Within HSE06 + spin-orbit coupling, p-type carriers in tetragonal Cu6 S8 Ta1 V1 in No. 115 is found to have a highest power factor over relaxation time (300 K) of 16 ×10¹⁰ W/(m K² s), a highest power factor over relaxation time (600 K) of 40 ×10¹⁰ W/(m K² s) and a highest power factor over relaxation time (900 K) of 53 ×10¹⁰ W/(m K² s).

Within r2SCAN meta-GGA, Sc8InS4 in I4/m is found to have a field gradient Vzz (In) of 3.92 ×10²¹ V/m², a field gradient's asymmetry (In) of 0.00, a quadrupole coupling size (In) of 73.1 MHz, a highest NQR line (In) of 12.2 MHz, a field gradient Vzz (S) of 1.12 ×10²¹ V/m² and a field gradient's asymmetry (S) of 0.20.

Within r2SCAN meta-GGA, Mg17Al11Ge in Cm is found to have a volume of 19.7 Å³/atom.

tetragonal La1 Mn1 N1 P1 in No. 129 ((001) biaxial strain, ε = +3%) was studied in GGA-PBEsol, where its density of states within about 0.2 eV of the Fermi level equals 0.523 states/eV per atom, its spin polarisation near the Fermi level equals 8.49 %, its largest spin moment on one atom equals 0.534 μB, its magnetocrystalline anisotropy (positive for an easy axis) equals -0.002 meV/atom, its magnetocrystalline anisotropy per volume (positive for an easy axis) equals -0.025 MJ/m³ and its orbital moment of the most magnetic element equals 0.000 μB.

tetragonal Mg1 S1 in No. 136 was studied in r2SCAN meta-GGA, where its energy above hull equals 51 meV/atom, its cohesive energy equals 3.96 eV/atom and its density equals 1.98 g/cm³. When Mg1 S1 (Fm-3m) is measured, the cohesive energy is 4 eV per atom (from formation heats) and the density is 2.68 g/cm³ (pycnometry).

Within r2SCAN+rVV10, SrP in P-62m is found to have an electron mass (in the ab plane) of 1.1 m_e and an electron mass (along c) of 0.14 m_e.

Within MS1, $\mathrm{Bi_{Sb}}$ in monoclinic I3 Sb1 Zn3 in No. 6 (1 of 4 replaced) is found to have a theoretical widest gap near the Fermi level of 1.034 eV and a theoretical gap between filled and empty levels of 1.034 eV.

$\mathrm{H_{i}}$ in monoclinic Ba2 Ge1 O4 in No. 14 (at the allowed chemical potentials that minimize its formation energy) was studied in r2SCAN with HSE06 band edges, where its formation energy with Fermi level in mid gap equals 0.69 eV.

pyrochlore Sc$_{2}$Si$_{2}$O$_{7}$ was studied in r2SCAN + spin-orbit coupling, where its valence spin splitting equals 0.00 meV, its valence spin splitting coefficient α equals 0.00 eV Å, its conduction spin splitting equals 0.00 meV and its conduction spin splitting coefficient α equals 0.00 eV Å.

monoclinic Au1 Ba2 Ga2 in No. 15 was studied in r2SCAN meta-GGA, where its field gradient Vzz (Ba) equals 9.48 ×10²¹ V/m², its field gradient's asymmetry (Ba) equals 0.95, its quadrupole coupling size (Ba) equals 54.1 MHz, its highest NQR line (Ba) equals 30.8 MHz, its field gradient Vzz (Ga) equals 4.19 ×10²¹ V/m² and its field gradient's asymmetry (Ga) equals 0.83.

Within r2SCAN meta-GGA, Ca2AuGa in Amm2 is found to have a states at Fermi level with spin-orbit coupling of 0.74 per eV per atom.

triclinic Ba7 O15 Ta3 in No. 1 was studied in HSE06 hybrid DFT, where its electronic permittivity equals 3.90, its refractive index equals 1.97, its birefringence equals 0.059, its reflectance below the gap equals 0.107 and its electronic polarisability equals 48.7 Å³ per formula unit.

barite-type EuSO$_{4}$ was studied in r2SCAN meta-GGA, where its density equals 5.36 g/cm³. Measurements on EuSO4 (Pnma) find a density of 5.409 g/cm³ (BaSO4 type, X-ray diffraction).

orthorhombic F4 K1 Pr1 in No. 62 was studied in r2SCAN meta-GGA, where its distance to the next valence band equals 0.00 eV.

Within r2SCANh, orthorhombic Li1 Rb2 S4 V1 in No. 70 is found to have a theoretical band gap of 2.53 eV.

Within r2SCAN meta-GGA, orthorhombic As1 B4 P2 Sb1 in No. 38 (under an applied pressure of 2.5 GPa) is found to have a volume of 13.4 Å³/atom.

rhombohedral As3 Ba8 I4 P1 in No. 166 was studied in r2SCAN+rVV10, where its volume equals 40.9 Å³/atom.

Sr2Ag2Sn3 in Cmcm was studied in r2SCAN meta-GGA, where its colour CIELAB (L*) equals 76, its colour CIELAB (a*) equals -3, its colour CIELAB (b*) equals -1 and its colour CIELAB (C*) equals 3.

orthorhombic Ca1 Ga2 Ge2 Sr2 in No. 71 was studied in r2SCAN meta-GGA, where its field gradient Vzz (Sr) equals -1.14 ×10²¹ V/m², its field gradient's asymmetry (Sr) equals 0.75, its quadrupole coupling size (Sr) equals 8.43 MHz, its highest NQR line (Sr) equals 1.34 MHz, its field gradient Vzz (Ca) equals -1.28 ×10²¹ V/m² and its field gradient's asymmetry (Ca) equals 0.35.

Within PET-OMat-S (machine-learned potential), LaCrC2 in Amm2 (remark: without LO-TO splitting) is found to have a highest zone-center phonon frequency of 959 cm-1.

$\mathrm{O_{P}}$ in monoclinic As3 Ge2 P1 Zn2 in No. 5 was studied in r2SCAN with HSE06 band edges, where its unpaired electrons (charge +1) equals 0.00, its unpaired electrons (charge 0) equals 1 and its unpaired electrons (charge -1) equals 0.00.

Within AM05, trigonal Al1 Ga1 N2 in No. 156 (m/n superlattice, m = 3, n = 3) is found to have a volume of 10.9 Å³/atom.

cubic Co1 Ga1 Ir1 Sc1 in No. 216 was studied in BEEF-vdW, where its lowest optical phonon at the zone centre (negative if imaginary) equals 167.3 cm⁻¹.

Within HSE06 hybrid DFT, YMgO(BO3) in Pnma is found to have an electronic permittivity of 2.98, a refractive index of 1.73, a birefringence of 0.028, a reflectance below the gap of 0.071 and an electronic polarisability of 7.62 Å³ per formula unit.

Within r2SCAN+rVV10, monoclinic C$_{3}$H$_{14}$Cl$_{5}$N in No. 9 is found to have a mean electron effective mass of 0.64 m_e.

CaC2 in P42/mnm was studied in HSE06 hybrid DFT, where its theoretical least direct gap equals 3.57 eV.

Within r2SCAN meta-GGA, tetragonal Al4 Cu3 Ga1 Y2 in No. 115 is found to have a mean interband ε2 from 800 to 2500 nm of 25.

Within r2SCAN meta-GGA, hexagonal F3 Y1 in No. 176 is found to have a bulk modulus of 76 GPa.

Within HSE06 hybrid DFT, triclinic Mg1 O10 V4 in No. 2 is found to have an electronic permittivity of 3.68, a refractive index of 1.92, a birefringence of 0.325, a reflectance below the gap of 0.099 and an electronic polarisability of 22.8 Å³ per formula unit.

monoclinic C3H3F3LiNO3S in P2_1/c was studied in r2SCAN+rVV10, where its quadrupole coupling size (N) equals 3.32 MHz, its highest NQR line (N) equals 2.51 MHz, its field gradient Vzz (S) equals 0.98 ×10²¹ V/m², its field gradient's asymmetry (S) equals 0.85, its quadrupole coupling size (S) equals 1.65 MHz and its highest NQR line (S) equals 0.916 MHz.

Within r2SCAN meta-GGA, ScAgSn in P-62m is found to have a plasma frequency of 1.57 eV, a rms Fermi velocity of 3.33 ×10⁵ m/s, a resistivity times mean free path of 68.0 ×10⁻¹⁶ Ω m², a lowest plasma frequency of 1.31 eV, a highest plasma frequency of 1.99 eV and a resistivity times mean free path along best axis of 44.9 ×10⁻¹⁶ Ω m².

Within r2SCAN meta-GGA, TiCu2Au3 in P4/mmm is found to have an interband ε2 (3 eV) of 12 and an interband ε2 (5 eV) of 6.3.